Computed values

InTiS₂ (space group P6₃/mmc), temperature: 300
functional: self-consistent phonons (a learned potential corrected by r²SCAN, on DFT's structure as the potential relaxed it when warm)
vibrational entropy at 300 K by SCPH in a potential corrected to r2SCAN: 134.4 J/(mol K)
anharmonicity σ, without zero-point motion, at 300 K by SCPH in a potential corrected to r2SCAN: 0.27